First-principles data

Y4Ga2O9 (P21/c, no. 14) / DFT (r2SCAN) / bulk modulus B0 135 GPa
ZrIBr (Pnnm, no. 58), temperature: 900, bands: hse06, carriers: holes, doping: 19 / phonons at Γ and the response to a field (r2SCAN) / zero-frequency dielectric constant ε(0) given to AMSET 10.1 / effective polar phonon energy 28 meV
MnSbSe2Cl (C2/m, no. 12) / r2SCAN+rVV10 shifted to the HSE06 gap / refractive index in the long-wavelength limit 2.97 / high-frequency dielectric constant 8.84 / RI at 589 nm 3.50 / long-wavelength Δn 0.508 / double refraction for 589 nm light 0.849 / absorption threshold for vertical transitions at α = 1 μm⁻¹ 2.28 eV
TaMnCo2 (Fm-3m, no. 225), (110) surface, 8.3 Å film / HISS (remark: doubtful: it includes the strain energy of another functional's geometry) / surface formation energy 2.5 J m⁻²
Ga2Te5 (I4/m, no. 87), +2.25% uniaxial strain along [100], other dimensions held / MACE-MPA-0 (machine-learned potential) (remark: without LO-TO splitting) / top zone-centre optical mode 203 cm^-1
CaGeN2 (I-42d) / a learned potential, harmonic, on a structure that the potential relaxed and DFT didn't / frequency of the softest zone-centre optic mode with a machine-learning interatomic potential (negative when imaginary) 144 cm^-1 / ω_max(Γ) (MLIP, no LO-TO splitting) 802 cm^-1 / MLIP-predicted frequency of the softest cell-doubling mode (negative for an unstable mode) -45 cm^-1 / wavenumber of the largest imaginary mode from a machine-learned force field (written as negative, 0 if absent) -45 cm^-1 / highest phonon frequency from a machine-learned interatomic potential 869 cm^-1
Ba2PtCuAl4 (Amm2, no. 38) / DFT (r2SCAN) / resistivity–mean free path product along the worst axis 30.5 ×10⁻¹⁶ Ω m²
orthorhombic ZrSi (001) on a rhombohedral Cs2O (0001) substrate / r2SCAN+rVV10 with HSE06 band edges (remark: this method failed a lab check: a barrier's change between two metals on one substrate) / n-type Schottky barrier 1.70 eV / p-type Schottky barrier 0.562 eV
Rb2BiNpSe4 (P2/m, no. 10) / r2SCAN+rVV10 / ΔE to next VB (same spin) 0.00 eV
KHTeO3 (P-1, no. 2) / DFT (r2SCAN) / electric field gradient Vzz at K 2.80 ×10²¹ V/m² / potassium electric field gradient (EFG) asymmetry parameter 0.21 / modulus of the potassium nuclear quadrupole coupling e²Qq/h 4.08 MHz / highest zero-field quadrupole resonance frequency of the K nuclei 2.05 MHz / electric field gradient Vzz at H 2.76 ×10²¹ V/m² / hydrogen electric field gradient (EFG) asymmetry parameter 0.07
La4Ir2Pd (C2/m, no. 12) / DFT (r2SCAN) / ΔEf -0.8 eV/atom
vertical MgCl2/HgI2 heterostructure of monolayers / r2SCAN+rVV10 with HSE06 band edges / conduction band step from the bottom layer to the top layer 2.15 eV